Computed values

PdNpBr6 [C2/m] was studied in r2SCAN+rVV10, where its hole mass (at 7° from the normal to the bc plane) equals 1.4 m_e, its hole mass (at 7° from c) equals 6.3 m_e and its hole mass (along b) equals 19 m_e.
NpAcRb2Se4 [P2/m, no. 10] was studied in r2SCAN+rVV10, where its mean Bader basin volume (Rb) equals 29.3 Å³, its mean Bader basin volume (Ac) equals 25.9 Å³, its mean Bader basin volume (Np) equals 23.2 Å³ and its mean Bader basin volume (Se) equals 41.1 Å³.
TaPd2Al [P4/mmm] (-1% biaxial strain in the (001) plane) was studied in PET-OMat-S (machine-learned potential), where its lowest optical phonon at the zone centre (negative if imaginary) equals 102.0 cm⁻¹.
Within r2SCAN, TaWIr6 [P-6m2] is found to have a lattice constant a of 5.540 Å, a lattice constant c of 4.424 Å, a density of 21.43 g/cm³, a mean distance to the nearest neighbour of 2.724 Å, a shortest distance from Ta to its first shell of neighbours of 2.748 Å and a longest distance from Ta to its first shell of neighbours of 2.770 Å.
CB electrons in alpha-MgSO4 was studied in HSE06 with spin–orbit coupling, where its Seebeck coefficient at 600 K (doping 1e+18 per cm³) equals -491 μV/K, its Seebeck coefficient at 600 K (doping 1e+19 per cm³) equals -296 μV/K and its Seebeck coefficient at 600 K (doping 1e+20 per cm³) equals -122 μV/K.
K2Cd2IrO6 [C2/m] was studied in r2SCAN, where its mean spins with what they induce (Ir) equals 2.67 μB.
Within HSE06, the (101) surface of CuGaGeTe4 [I-4] (ending in Te over Ge, from the bulk band edges) is found to have a surface electron affinity of 4.79 eV.
La3ZnGe2 [Pnma] was studied in r2SCAN, where its volume equals 27.3 Å³ per atom.
Ni3CoO6 [Ia-3] was studied in r2SCAN, where its calculated band gap equals 0.00 eV.
Within r2SCAN+rVV10, bilayer YPS4 (remark: this method failed a lab check: work of separation) is found to have a work of separation of 0.219 J/m².
Within r2SCAN with HSE06 band edges, a vanadium dopant on a lead site in K2PbS2O8 [R-3m, no. 166] (remark: further charges may be stable) is found to have a transition level below conduction band (+3/+2) of 5.62 eV, a transition level above valence band (+2/+1) of 1.24 eV, a transition level below conduction band (+2/+1) of 4.82 eV, a transition level above valence band (+1/0) of 2.70 eV and a transition level below conduction band (+1/0) of 3.37 eV.
Within r2SCAN, In2RhNi2Sc5 [P4/mbm, no. 127] is found to have a volume of 19.0 Å³ per atom.
Within r2SCAN+U, the interchange of one Ca atom and one Fe atom in FeCaF5 [P2_1/c, no. 14] (charge: 0) is found to have an energy to exchange two nearby atoms of 1.60 eV.
Within Boltzmann equation in PET-OMat, on a structure that the potential relaxed and DFT didn't, double perovskite MoNiBa2O6 [Fm-3m, no. 225] (temperature: 300) (remark: without scattering by spins) is found to have a lattice thermal conductivity along b at 300 K by the Boltzmann equation in a learned potential of 5.67 W/(m K) and a lattice thermal conductivity along c at 300 K by the Boltzmann equation in a learned potential of 5.67 W/(m K).
Within r2SCAN, AuPt2Mg3Sc3 [P-62m, no. 189] is found to have a reflectance (450 nm) of 55 %, a reflectance (550 nm) of 63 %, a reflectance (633 nm) of 65 % and a reflectance (650 nm) of 64 %.
Within r2SCAN+rVV10, Cmcm Fe3Al2Si4(010) on Fm-3m PbSe(110) (remark: this method failed a lab check: work of separation) is found to have a work of separation of 1.57 J/m².